Q: What does r²SCAN give for WPt₁₂In₃ (space group P4/mmm)?
A: The energy above the convex hull is 0.0 meV/atom, the atomization energy per atom is 5.62 eV/atom, the density of states at the Fermi energy is 0.50 per eV per atom, the unenhanced Sommerfeld coefficient γ is 18.9 mJ/(mol K²), the calculated density is 18.65 g/cc and the E_form (SOC) is -0.378 eV/atom.

Q: What does PBEsol+DMFT give for V₇Ir (space group I4/mmm)?
A: The electronic heat capacity coefficient is 21.936 mJ/(mol K²).

Q: What does r²SCAN give for CaMgAu4Sn2 (space group R-3m)?
A: The energy above the convex hull is 57 meV/atom, the atomization energy per atom is 3.46 eV/atom, the density of states at the Fermi energy is 0.30 per eV per atom, the unenhanced Sommerfeld coefficient γ is 5.68 mJ/(mol K²), the calculated density is 10.75 g/cc and the E_form (SOC) is -0.458 eV/atom.

Q: What does r²SCAN give for Li₃Pd₂Ga₃ (space group R3m)?
A: The energy above the convex hull is 7 meV/atom, the atomization energy per atom is 3.25 eV/atom, the density of states at the Fermi energy is 0.30 per eV per atom, the unenhanced Sommerfeld coefficient γ is 5.60 mJ/(mol K²) and the calculated density is 6.55 g/cc.

Task: estimate the r2SCAN, harmonic result for ordered Mg₀.₂₅Zn₀.₇₅Se (space group I-42m).
Answer: DFT (r2SCAN) vibrational entropy at T = 298 K 70.4 J/(mol K), r2SCAN maximum zone-center phonon frequency without the nonanalytic correction 295 1/cm, r2SCAN most negative phonon frequency (0 if no imaginary modes) 0 1/cm, lowest Γ-point optical phonon frequency (r2SCAN, negative if imaginary) 74 1/cm, phonon DOS centroid (r2SCAN) 163 1/cm and DFT-r2SCAN zero point energy 30.3 meV/atom

Task: estimate the r2SCAN+rVV10 result for Sr₂InSnSe₅ (space group Cmc2₁).
Answer: energy above the convex hull 39 meV/atom, atomization energy per atom 3.97 eV/atom, density of states at the Fermi energy 0.43 per eV per atom, unenhanced Sommerfeld coefficient γ 9.00 mJ/(mol K²), calculated density 5.40 g/cc and E_form (SOC) -1.351 eV/atom

Task: estimate the r2SCAN+rVV10, harmonic result for Cu₂HgTeI₂ (space group Cmc2₁).
Answer: ω_upper/ω_lower of the lowest phonon gap (r2SCAN, 1 if none) 1.06, DFT-r2SCAN zero point energy 18.0 meV/atom and DFT (r2SCAN) vibrational entropy at T = 298 K 294.6 J/(mol K)

Q: What does r²SCAN give for SrIn₂N₂ (space group P6₃/mmc)?
A: The heat capacity at constant volume (50 K) is 26.5 J/(mol K), the heat capacity at constant volume (100 K) is 59.0 J/(mol K), the heat capacity at constant volume (200 K) is 93.0 J/(mol K), the heat capacity at constant volume (298 K) is 107.5 J/(mol K), the heat capacity at constant volume (600 K) is 120.0 J/(mol K) and the heat capacity at constant volume (1000 K) is 123.0 J/(mol K).